First-principles data

Within PBEsol+DMFT, the (100) surface of Zr2Rh2Au in P4/mbm (3.7 Å film) is found to have a linear specific heat coefficient γ of 19.615 mJ/(mol K²).
Within PBEsol+DMFT at 600 K with a fixed double counting, paramagnetic, Ni3Ga in Pm-3m is found to have an energy gap from paramagnetic DMFT of 0.0 eV, a DMFT quasiparticle mass enhancement m*/m_b of 1.68, a γ_DMFT per f.u. of 22.6 mJ/(mol K²), a maximum instantaneous local moment along a single axis (DMFT) of 1.01 μB and a largest PM-state long-lived site magnetic moment along one axis calculated with DMFT of 0.16 μB. When Ni3Ga (Pm-3m) is measured, the band gap is 0 eV (Cu3Au type, a metal, no gap) and the Sommerfeld coefficient is 24 mJ/(mol K²) (Cu3Au type).
Zr2V4Al3N3 in C2/c was studied in r2SCAN, where its atomisation energy per atom equals 5.68 eV/atom, its DOS at the Fermi level equals 0.51 per eV per atom, its γ_bare equals 14.4 mJ/(mol K²) and its density ρ equals 5.48 g/cm3.
Within PBEsol+DMFT, Ta3Co3Cu4 in P3m1 is found to have a linear specific heat coefficient γ of 82.35 mJ/(mol K²).
Within PBEsol+DMFT, Co2N in Pnnm (+5.4% shear, axes [010] and [100]) is found to have a linear specific heat coefficient γ of 14.844 mJ/(mol K²).
ScCrAs2 in R-3m was studied in r2SCAN, where its ΔE_hull equals 62 meV/atom, its atomisation energy per atom equals 4.25 eV/atom, its DOS at the Fermi level equals 0.11 per eV per atom, its γ_bare equals 1.04 mJ/(mol K²) and its density ρ equals 5.54 g/cm3.
Within r²SCAN+U, BaYCuFeO5 in P4mm is found to have a S_vib at 50 K of 13.5 J/(mol K), a S_vib at 100 K of 53.1 J/(mol K), a S_vib at 200 K of 135.9 J/(mol K), a S_vib at 298 K of 204.3 J/(mol K), a S_vib at 600 K of 344.7 J/(mol K) and a S_vib at 1000 K of 455.4 J/(mol K).
CaInPd2 in P4/mmm was studied in PBEsol, where its orientation-averaged linear thermal expansion coefficient α_L(300 K) equals 18.84 ppm/°C, its Grüneisen constant γ at 300 K equals 2.482, its heat capacity at constant pressure (300 K) equals 101.44 J/(mol K) and its standard entropy at 298.15 K equals 167.16 J/(mol K).
Ho4Ni13C4 in Cmmm was studied in r2SCAN, where its ΔE_hull equals 0.0 meV/atom, its DOS at the Fermi level equals 0.47 per eV per atom, its γ_bare equals 23.3 mJ/(mol K²) and its density ρ equals 9.29 g/cm3.
Within r²SCAN+rVV10, amorphous Ta50Y50 oxide (remark: a learned potential made the glass) is found to have a S_vib(300 K) of 2.49 k_B per atom and a zero point energy E_ZP of 67.1 meV/atom.
Within r2SCAN, Mn2VSe4 in C2/m is found to have a ΔE_hull of 33 meV/atom, an atomisation energy per atom of 3.91 eV/atom, a DOS at the Fermi level of 0.40 per eV per atom, a γ_bare of 6.58 mJ/(mol K²) and a density ρ of 5.54 g/cm3.
Within r²SCAN+U, HTB-FeF3 in Cmcm is found to have a heat capacity at 50 K and constant volume of 14.4 J/(mol K), a heat capacity at 100 K and constant volume of 38.8 J/(mol K), a heat capacity at 200 K and constant volume of 69.2 J/(mol K), a heat capacity at 298 K and constant volume of 82.8 J/(mol K), a heat capacity at 600 K and constant volume of 94.8 J/(mol K) and a heat capacity at 1000 K and constant volume of 98.0 J/(mol K). As measured, FeF3 (D0_12, R-3c) has a heat capacity of 91 J/(mol K) (298 K).
VFeCu4 in Cmmm was studied in PBEsol+DMFT, where its linear specific heat coefficient γ equals 13.308 mJ/(mol K²).
Within r2SCAN, IrPd3Ga4 in R3 is found to have a ΔE_hull of 4 meV/atom, an atomisation energy per atom of 4.45 eV/atom, a DOS at the Fermi level of 0.39 per eV per atom, a γ_bare of 7.44 mJ/(mol K²), a density ρ of 11.21 g/cm3 and a ΔH_f (incl. SOC) of -0.596 eV/atom.
ordered Ti0.5Hf0.5SSe in P-3m1 (pressure: 6 GPa) was studied in PBEsol+DMFT, where its linear specific heat coefficient γ equals 0.975 mJ/(mol K²).
Within r2SCAN, VCo2Pt3 in Cmmm is found to have a ΔE_hull of 50 meV/atom, an atomisation energy per atom of 5.52 eV/atom, a DOS at the Fermi level of 0.71 per eV per atom, a γ_bare of 10.02 mJ/(mol K²), a density ρ of 15.24 g/cm3 and a ΔH_f (incl. SOC) of -0.315 eV/atom.
Within r²SCAN+rVV10, non-crystalline SiCaBOxNy (Si:Ca:B = 65:19:16, O:N = 62:38) (remark: a learned potential made the glass) is found to have a S_vib(300 K) of 1.62 k_B per atom and a zero point energy E_ZP of 104 meV/atom.
Within r2SCAN, Fe2Rh6Pt in C2/m is found to have a ΔE_hull of 45 meV/atom, an atomisation energy per atom of 5.40 eV/atom, a DOS at the Fermi level of 0.93 per eV per atom, a γ_bare of 19.71 mJ/(mol K²), a density ρ of 12.49 g/cm3 and a ΔH_f (incl. SOC) of -0.104 eV/atom.
Within r²SCAN+rVV10, In3SnSe6 in P21/m is found to have a ΔE_hull of 68 meV/atom, an atomisation energy per atom of 3.31 eV/atom, a DOS at the Fermi level of 0.12 per eV per atom, a γ_bare of 2.8 mJ/(mol K²), a density ρ of 6.09 g/cm3 and a ΔH_f (incl. SOC) of -0.550 eV/atom.
Within PBEsol+DMFT, TaNb2Si6 in I212121 (I212121 order with 33% unlike pairs) is found to have a linear specific heat coefficient γ of 8.181 mJ/(mol K²).
Within r2SCAN, RbY(SeO3)2 in Pnma is found to have a S_vib at 50 K of 34 J/(mol K), a S_vib at 100 K of 91 J/(mol K), a S_vib at 200 K of 187 J/(mol K), a S_vib at 298 K of 260 J/(mol K), a S_vib at 600 K of 411 J/(mol K) and a S_vib at 1000 K of 532 J/(mol K).
Within r2SCAN, ordered Hf0.75Ti0.25N in R-3m is found to have a S_vib at 50 K of 2.6 J/(mol K), a S_vib at 100 K of 11.2 J/(mol K), a S_vib at 200 K of 28.2 J/(mol K), a S_vib at 298 K of 42.4 J/(mol K), a S_vib at 600 K of 72.8 J/(mol K) and a S_vib at 1000 K of 97.2 J/(mol K).
Within r2SCAN, Sc6Mg23 in Fm-3m is found to have a ΔE_hull of 69 meV/atom, an atomisation energy per atom of 2.15 eV/atom, a DOS at the Fermi level of 0.72 per eV per atom, a γ_bare of 49.0 mJ/(mol K²) and a density ρ of 2.04 g/cm3.
Within r²SCAN+rVV10, InSn2Te3 in P-3m1 is found to have a ΔE_hull of 28 meV/atom, an atomisation energy per atom of 3.16 eV/atom, a DOS at the Fermi level of 0.34 per eV per atom, a γ_bare of 4.74 mJ/(mol K²), a density ρ of 6.59 g/cm3 and a ΔH_f (incl. SOC) of -0.297 eV/atom.